| Formula | Space group | System | Method | Result | observed |
|---|---|---|---|---|---|
| AlSbBr6 | C2/m | - | r2SCAN+D4 | density ρ 3.70 g/cm^3; energy above the convex hull of competing phases 6 meV per atom | - |
| BaFe2O4 | Cmc21 | - | r2SCAN meta-GGA | density ρ 4.83 g/cm^3; energy above the convex hull of competing phases -55 meV per atom; crystal binding energy relative to isolated atoms 5.43 eV per atom | density 4.806 g/cm³ (orthorhombic, X-ray density, XRD Rietveld refinement) |
| LuCo4B4 | P42/nmc | - | r2SCAN meta-GGA | density ρ 8.91 g/cm^3; energy above the convex hull of competing phases -10 meV per atom; N(EF) 0.33 per eV per atom | - |
| VN2Br2 | Immm | - | r2SCAN+rVV10 | density ρ 3.68 g/cm^3; energy above the convex hull of competing phases 3 meV per atom; crystal binding energy relative to isolated atoms 4.32 eV per atom | - |
| AgBiO2 | R-3m | - | r2SCAN meta-GGA | density ρ 7.88 g/cm^3; energy above the convex hull of competing phases 102 meV per atom; crystal binding energy relative to isolated atoms 3.47 eV per atom | - |
| Rb3Lu2Br9 | P-3m1 | - | DFT (PBE) | density ρ 4.21 g/cm^3; energy above the convex hull of competing phases -2 meV per atom; crystal binding energy relative to isolated atoms 3.47 eV per atom | - |
| LiNbO3 | P63 | - | DFT (PBEsol) | density ρ 4.976 g/cm^3; nearest-neighbor distance averaged over all atoms 1.926 Å; a-axis length 4.980 Å; c-axis length 4.594 Å; mean distance d_avg of the 3 nearest atoms from the Nb site 1.898 Å | LiNbO3 (R3c): density 4.64 g/cm³ (298 K) |
| YBiO4 | I41/amd | - | r2SCAN+rVV10 | density ρ 6.50 g/cm^3; energy above the convex hull of competing phases 220 meV per atom; crystal binding energy relative to isolated atoms 5.11 eV per atom | - |
| (SCl3)(BCl4) | R3m | - | r2SCAN+rVV10 | density ρ 1.98 g/cm^3; energy above the convex hull of competing phases 33 meV per atom; crystal binding energy relative to isolated atoms 2.76 eV per atom | - |
| ScRuRhSb | P4/nmm | - | r2SCAN meta-GGA | density ρ 9.48 g/cm^3; crystal binding energy relative to isolated atoms 5.31 eV per atom; N(EF) 0.40 per eV per atom | - |
| Rb2CrBr4 | P4/mmm | - | r2SCAN+U | density ρ 3.34 g/cm^3; energy above the convex hull of competing phases 17 meV per atom | - |
| cubic Na3SbSe4 | - | - | r2SCAN+rVV10 | density ρ 4.11 g/cm^3; energy above the convex hull of competing phases -3 meV per atom; crystal binding energy relative to isolated atoms 3.00 eV per atom | - |
| Li2SrCd2 | I4/mmm | - | r2SCAN+rVV10 | density ρ 4.17 g/cm^3; energy above the convex hull of competing phases 57 meV per atom; crystal binding energy relative to isolated atoms 1.76 eV per atom; N(EF) 0.60 per eV per atom | - |
| CaMn2O4 | P21/m | - | r2SCAN+U+rVV10 | density ρ 4.73 g/cm^3; energy above the convex hull of competing phases 30 meV per atom | CaMn2O4 (marokite, Pbcm): density 4.64 g/cm³ (single crystal) |
| Cu2WSe4 | I-42m | - | r2SCAN+rVV10 | density ρ 6.33 g/cm^3; crystal binding energy relative to isolated atoms 4.29 eV per atom | - |
| Na2Li4CoO4 | P42/nmc | - | r2SCAN meta-GGA | density ρ 2.78 g/cm^3; energy above the convex hull of competing phases 175 meV per atom; crystal binding energy relative to isolated atoms 3.77 eV per atom | - |
| BaAl2 | I41/amd | - | DFT (PBE) | density ρ 3.45 g/cm^3; energy above the convex hull of competing phases 99 meV per atom; crystal binding energy relative to isolated atoms 3.07 eV per atom; N(EF) 1.29 per eV per atom | - |
| Ag2CuTaSe4 | P-42m | - | r2SCAN+rVV10 | density ρ 6.08 g/cm^3; energy above the convex hull of competing phases 8 meV per atom; crystal binding energy relative to isolated atoms 4.18 eV per atom | - |
| SnBi2 | P-3m1 | - | r2SCAN+rVV10 | density ρ 9.35 g/cm^3; crystal binding energy relative to isolated atoms 2.78 eV per atom; N(EF) 0.515 per eV per atom | - |
| MoRhSi | Pnma | spin-unpolarized | r2SCAN meta-GGA | density ρ 9.05 g/cm^3; crystal binding energy relative to isolated atoms 5.81 eV per atom; N(EF) 0.65 per eV per atom | - |
| La2TeO6 | Fm-3m | - | DFT (PBE) | density ρ 6.79 g/cm^3; energy above the convex hull of competing phases 209 meV per atom; crystal binding energy relative to isolated atoms 5.58 eV per atom | - |
| Ag2MoO3(TeO3) | R3 | - | r2SCAN meta-GGA | density ρ 6.26 g/cm^3; energy above the convex hull of competing phases 71 meV per atom; crystal binding energy relative to isolated atoms 4.24 eV per atom | - |
| Tl2BaW2O8 | R-3m | - | r2SCAN meta-GGA | density ρ 7.30 g/cm^3; energy above the convex hull of competing phases 18 meV per atom; crystal binding energy relative to isolated atoms 5.71 eV per atom | - |
| Cr2V3Se6 | R3 | - | r2SCAN meta-GGA | density ρ 5.78 g/cm^3; energy above the convex hull of competing phases 9 meV per atom; crystal binding energy relative to isolated atoms 4.25 eV per atom | - |
| CaCu3Ge4O12 | Im-3 | - | r2SCAN meta-GGA | density ρ 6.30 g/cm^3; energy above the convex hull of competing phases 41 meV per atom; crystal binding energy relative to isolated atoms 4.81 eV per atom | - |
| BaB2C2 | P4/mbm | - | r2SCAN meta-GGA | density ρ 4.57 g/cm^3; energy above the convex hull of competing phases 10 meV per atom; N(EF) 0.042 per eV per atom | - |
| V2SiO7 | I-4 | - | DFT (PBE) | density ρ 1.34 g/cm^3; energy above the convex hull of competing phases 46 meV per atom; crystal binding energy relative to isolated atoms 6.12 eV per atom | - |
| S3O8 | Cm | - | r2SCAN+rVV10 | density ρ 2.28 g/cm^3; crystal binding energy relative to isolated atoms 4.01 eV per atom | - |
| Ta3Ni5Ga6 | P3m1 | spin-unpolarized | r2SCAN+rVV10 | density ρ 10.12 g/cm^3; crystal binding energy relative to isolated atoms 5.20 eV per atom; N(EF) 0.145 per eV per atom | - |
| Sr2PtAs | Fm-3m | - | r2SCAN meta-GGA | density ρ 7.13 g/cm^3; energy above the convex hull of competing phases 300 meV per atom; crystal binding energy relative to isolated atoms 3.93 eV per atom; N(EF) 0.81 per eV per atom | - |
| Cs2MnO3 | Imma | - | r2SCAN+U | density ρ 4.86 g/cm^3 | - |
| BaZnSn | P63/mmc | - | r2SCAN meta-GGA | density ρ 5.61 g/cm^3; energy above the convex hull of competing phases -27 meV per atom; crystal binding energy relative to isolated atoms 2.87 eV per atom; N(EF) 0.16 per eV per atom | - |